Computed values

tetragonal Ba2SrPbSn4O12 (space group I4/mmm) by SevenNet-l3i5 (machine-learned potential) -> unit cell volume 573.4 Å³, number of atoms in the cell 40
orthorhombic Ni3Au2Ga (space group Cmmm) by PET-OMat-S (machine-learned potential) -> unit cell volume (12 atoms) 163.9 Å³
Ti5Co6In (space group Cmmm) by r²SCAN -> cell volume V (Z = 2) 325.9 Å³, volume per atom 13.58 Å³
rhombohedral Al4C2Sn (space group R3m) by PET-OMat-S (machine-learned potential) -> volume of the conventional unit cell (hexagonal axes) 331.6 Å³, number of formula units Z 3
monoclinic BiSbTe3 (space group C2/m) by LDA -> cell volume V (20 atoms) 641.4 Å³
orthorhombic Ba4Pd4TeSe3 (space group Imm2) by HSE06 -> cell volume V 637.0 Å³, number of atoms in the cell 24, volume per atom 26.54 Å³
monoclinic CoRhTe4 (space group P2_1/c) by r²SCAN -> cell volume V 270.8 Å³, number of atoms in the cell 12
cubic Au4NF (space group P-43m) by r²SCAN -> volume of the conventional unit cell (6 atoms) 112.4 Å³
orthorhombic ZrMo2N4 (space group Immm) by r²SCAN -> unit cell volume 149.7 Å³, number of formula units Z 2
Eu2SiO4 (space group P21/c) by r²SCAN -> volume of the conventional unit cell (Z = 4) 387.2 Å³
monoclinic Au5Zn2Ga2 (space group C2/m) by r²SCAN -> volume of the unit cell (18 atoms) 326.3 Å³
monoclinic Na5LiBi3 (space group C2) by r²SCAN -> conventional cell volume (36 atoms) 1008 Å³, volume per atom 28.01 Å³
Ga2PSb (space group P3m1) by PBE -> volume of the unit cell 101.0 Å³, number of formula units Z 1, volume per atom 25.26 Å³
Se5S3 (space group P1) by HSE06+D3 -> volume of the unit cell (Z = 1) 243.2 Å³, volume per atom 30.40 Å³
scheelite-type CaMoO4 (space group I41/a) by HSE06 -> volume of the unit cell (24 atoms) 314.4 Å³
wurtzite AlSb (space group P63mc) by PBE -> conventional cell volume 121.0 Å³, number of atoms in the cell 4, volume per atom 30.24 Å³
monoclinic Fe2O3 (space group C2/m) by HSE06+D3 -> volume of the conventional unit cell 216.4 Å³, number of atoms in the cell 20
Ta2NbW2Mo2 (space group Amm2) by r²SCAN -> volume of the conventional unit cell 465.0 Å³, number of formula units Z 4
CaGeN2 (space group R-3m) by r²SCAN -> volume of the conventional unit cell (hexagonal axes) 134.6 Å³, number of formula units Z 3
monoclinic Y6AsBi5 (space group C2/m) by SevenNet-l3i5 (machine-learned potential) -> unit cell volume 737.0 Å³, number of atoms in the cell 24
cubic Fr2LiMoBr6 (space group Fm-3m) by r2SCAN+U+rVV10 -> cell volume V (Z = 4) 1257 Å³, volume per atom 31.42 Å³
orthorhombic YNiSi (space group Pnma) by r²SCAN -> conventional cell volume (12 atoms) 203.5 Å³
NiV2S4 (space group C2/m) by PBE -> unit cell volume (14 atoms) 207.3 Å³
tetragonal Ti2O (space group P4_2/mnm) by PET-MAD-S 1.6 (machine-learned potential) -> cell volume (Z = 2) 73.14 Å³
HgZnSeTe (space group R3m) by PET-OMat-S (machine-learned potential) -> volume of the conventional unit cell (hexagonal axes) 361.7 Å³, number of formula units Z 3, volume per atom 30.14 Å³
hexagonal Ta2NbC3 (space group P-62m) by PET-OMat-S (machine-learned potential) -> volume of the conventional unit cell 73.56 Å³, number of formula units Z 1, volume per atom 12.26 Å³
LiTiNO (space group Pmmn) by PBEsol -> unit cell volume 71.76 Å³, number of formula units Z 2, volume per atom 8.970 Å³
orthorhombic WTi2Ge3 (space group Amm2) by r²SCAN -> unit cell volume (12 atoms) 188.1 Å³
pyroxene LiGe2VO6 by r2SCAN+U -> cell volume (40 atoms) 442.0 Å³
tetragonal MgZnCuInS4 (space group I-4) by r²SCAN -> unit cell volume 338.3 Å³, number of atoms in the cell 16
trigonal Mo2Se3S (space group P3m1) by r2SCAN+rVV10 -> unit-cell volume 119.8 Å³, number of formula units Z 1, volume per atom 19.96 Å³
orthorhombic MgZnO2 (space group Cmmm) by PBE+D3 -> unit cell volume 203.8 Å³, number of formula units Z 4